DFT results

- Sn (100) coating on TiC (110): r2SCAN+rVV10 separation between the metal and substrate slabs 1.97 Å
- W (110) coating on baddeleyite-structured HfO2 (−111): r2SCAN+rVV10 separation between the metal and substrate slabs 1.56 Å
- Ta (110) coating on CaF2 (110): r2SCAN+rVV10 separation between the metal and substrate slabs 2.39 Å
- Cu (111) coating on baddeleyite-structured ZrO2 (−111): r2SCAN+rVV10 separation between the metal and substrate slabs 1.72 Å